Calculated properties

KGaTe2 [I4/mcm] was studied in PBEsol (remark: doubtful), where its static k value equals 12. Within r2SCAN, Al4AsP3Si4 [Cm] is found to have a static k value of 11.